Calculated properties

1. Fm-3m Al(111) on Fm-3m ZrB12(110): r2SCAN+rVV10 work of separation W_sep 2.56 J/m², shortest interatomic distance across the interface 2.20 Å, ΔΦ (Al relative to ZrB12) -0.0993 eV
2. Cs2TeBr6 (100)/PtS (101) interface: r2SCAN+rVV10 work of separation W_sep 0.38 J/m², shortest interatomic distance across the interface 2.58 Å, interface dipole potential -2.01 eV
3. AgI (110)/AgInTe2 (110) interface: r2SCAN+rVV10 ideal work of separation 0.53 J/m², shortest interatomic distance across the interface 2.70 Å, interface dipole energy 0.38 eV
4. Co (0001) deposited on MoO2 (010) (tugarinovite type): r2SCAN+rVV10 (remark: this method failed its lab check) work of separation W_sep 1.96 J/m², interfacial work of adhesion (bounded above by 2γ of the metal) 1.96 J/m², equilibrium wetting angle θ_eq 103 °
5. Pm-3m SmRh(100) on P41212 Ti5Si4(001): r2SCAN+rVV10 work of separation W_sep 4.88 J/m², shortest interatomic distance across the interface 2.29 Å, ΔΦ (SmRh relative to Ti5Si4) 0.05 eV
6. hexagonal Co (0001)/rhombohedral GeTe (11-20) interface: r2SCAN+rVV10 (remark: this method failed a lab check: work of separation) work of separation W_sep 1.83 J/m²
7. PaIr3 (100)/FeB (210) interface: r2SCAN+rVV10 work of separation W_sep 4.84 J/m², shortest interatomic distance across the interface 2.04 Å, ΔΦ (PaIr3 relative to FeB) 0.05 eV
8. Ni2Si (101)/CaCd2P2 (0001) interface: r2SCAN+rVV10 (remark: this method failed a lab check: work of separation) work of separation W_sep 1.66 J/m²
9. Ni (111) deposited on ZnF2 (110) (rutile type): r2SCAN+rVV10 (remark: this method failed a lab check: a work of adhesion's change between two substrates) work of separation W_sep 0.83 J/m², interfacial work of adhesion (bounded above by 2γ of the metal) 0.83 J/m², equilibrium wetting angle θ_eq 132 °
10. SrTl (111)/CrCl3 (0001) interface: r2SCAN+rVV10 (remark: this method failed a lab check: work of separation) work of separation W_sep 1.06 J/m²
11. Cu2HgSiTe4 (001)/BaO2 (001) interface: r2SCAN+rVV10 work of separation W_sep 0.406 J/m², shortest interatomic distance across the interface 2.06 Å, interface dipole potential 1.11 eV
12. Hf2S (0001)/Ti2AlC (0001) interface: r2SCAN+rVV10 work of separation W_sep 3.88 J/m², shortest interatomic distance across the interface 2.83 Å, ΔΦ (Hf2S relative to Ti2AlC) -0.44 eV
13. Rh (100)/ScAl3 (100) interface: r2SCAN+rVV10 work of separation W_sep 5.02 J/m², shortest interatomic distance across the interface 2.35 Å, ΔΦ (Rh relative to ScAl3) 0.76 eV
14. GeSe (100)/HgF2 (111) interface: r2SCAN+rVV10 work of separation W_sep 0.53 J/m², shortest interatomic distance across the interface 2.03 Å, interface dipole potential -1.59 eV
15. Cu (001) deposited on PbWO4 (001) (scheelite type): r2SCAN+rVV10 (remark: this method failed a lab check: a work of adhesion's change between two substrates) work of separation W_sep 0.880 J/m², interfacial work of adhesion (bounded above by 2γ of the metal) 0.883 J/m², equilibrium wetting angle θ_eq 124 °
16. Hf (0001) deposited on Li2O (111) (antifluorite type): r2SCAN+rVV10 (remark: this method failed a lab check: a work of adhesion's change between two substrates) work of separation W_sep 0.81 J/m², interfacial work of adhesion (bounded above by 2γ of the metal) 0.81 J/m², equilibrium wetting angle θ_eq 129 °